DFT results

[PBEsol] Sc2RuBi (P4/mmm), Hf substituting for Sc, 1 in 16: density of states within about 0.4 eV of the Fermi level = 0.441 states/eV per atom